Simulation summary

Q: What does hybrid DFT (HSE06) give for Be1 Cl12 Zr6 (P-1, no. 2)?
A: The highest zone-centre vibrational wavenumber from HSE06, excluding the LO shift is 721 1/cm, the dS/dΩ of the strongest Raman line with ω > 50 cm⁻¹ (HSE06) is 1174.0 10⁻⁹ per cm and steradian, the total Raman scattering efficiency above 50 cm⁻¹ (HSE06, LO modes excluded) is 6466.9 10⁻⁹ per cm and steradian and the fraction of the total integrated Raman intensity in the strongest peak (HSE06) is 18 %.